When Janus PtSSe (P3m1) is calculated with PBE+D3(BJ), the volume of the conventional unit cell (Z = 1) is 54.92 Å³ and the volume per atom is 18.31 Å³.
When wurtzite InN (P63mc) is calculated with r²SCAN, the volume of the conventional unit cell is 62.59 Å³ and the number of atoms in the cell is 4.
We ran r2SCAN+D4 on Bi2Pt2AuTe4 (Pbca) and found that its volume of the conventional unit cell is 918.4 Å³ and its number of formula units Z is 4.
When LiNbMoO6 (P-421m) is calculated with GGA-PBE, the volume of the conventional unit cell is 207.9 Å³, the number of atoms in the cell is 18 and the volume per atom is 11.55 Å³.
When orthorhombic PtSnS (#29) is calculated with r²SCAN, the volume of the conventional unit cell is 233.8 Å³ and the number of formula units Z is 4.
We ran r2SCAN+rVV10 on tetragonal Na2Tl2SI2 (#139) and found that its volume of the conventional unit cell is 487.8 Å³, its number of formula units Z is 2 and its volume per atom is 34.84 Å³.
When orthorhombic RhFe (#65) is calculated with LDA, the volume of the conventional unit cell is 49.80 Å³ and the number of atoms in the cell is 4.
We ran r²SCAN on monoclinic Cs4Pa3Si4O17 (#12) and found that its volume of the conventional unit cell (Z = 2) is 1016 Å³ and its volume per atom is 18.15 Å³.
When TiCdGa2 (P4/mmm) is calculated with PET-OMat-S (machine-learned potential), the volume of the conventional unit cell is 69.14 Å³ and the number of formula units Z is 1.
When rhombohedral NiPd (#166) is calculated with GGA-PBEsol, the volume of the conventional unit cell (hexagonal axes, Z = 3) is 76.23 Å³ and the volume per atom is 12.71 Å³.
We ran HSE on monoclinic SrCa3Sn2O8 (#6) and found that its volume of the conventional unit cell (14 atoms) is 188.3 Å³ and its volume per atom is 13.45 Å³.
We ran r2SCAN+rVV10 on monoclinic Tm13In2 (#12) and found that its volume of the conventional unit cell is 1691 Å³ and its number of atoms in the cell is 60.
We ran r2SCAN+rVV10 on orthorhombic C12H8Br2CoN4 (#58) and found that its volume of the conventional unit cell is 677.2 Å³ and its number of atoms in the cell is 54.
When Ti4PbSiN2 (P2/m) is calculated with HISS, the volume of the conventional unit cell is 107.7 Å³ and the number of atoms in the cell is 8.
We ran r²SCAN on AlMo3O6 (C2/m) and found that its volume of the conventional unit cell is 439.6 Å³ and its number of formula units Z is 4.
We ran PET-MAD-S 1.6+D3(BJ) (machine-learned potential) on 4H-SnSe2 and found that its volume of the conventional unit cell is 156.7 Å³, its number of formula units Z is 2 and its volume per atom is 26.11 Å³.
We ran SevenNet-l3i5 (machine-learned potential) on Sc2SiGeO7 (Imma) and found that its volume of the conventional unit cell (Z = 4) is 436.1 Å³.
When cubic MgHfIrGa (#216) is calculated with r2SCAN+rVV10, the volume of the conventional unit cell (Z = 4) is 256.3 Å³.
When rhombohedral In3ScO6 (#146) is calculated with GGA-PBE, the volume of the conventional unit cell (hexagonal axes) is 393.8 Å³ and the number of atoms in the cell is 30.
When VCu3 (Pm-3m) is calculated with MACE-MPA-0 (machine-learned potential), the volume of the conventional unit cell (Z = 1) is 51.03 Å³ and the volume per atom is 12.76 Å³.
We ran MACE-MPA-0+D3(BJ) (machine-learned potential) on monoclinic BaMg2Pb3S6 (#12) and found that its volume of the conventional unit cell is 576.2 Å³ and its number of atoms in the cell is 24.
When Ru7Co (P-6m2) is calculated with GGA-PBEsol, the volume of the conventional unit cell is 104.0 Å³ and the number of atoms in the cell is 8.
We ran GGA-PBE on orthorhombic Sr2YInTe5 (#36) and found that its volume of the conventional unit cell (36 atoms) is 1256 Å³.
We ran r2SCAN+SOC on tetragonal Hf2WSi2 (#127) and found that its volume of the conventional unit cell is 164.8 Å³ and its number of atoms in the cell is 10.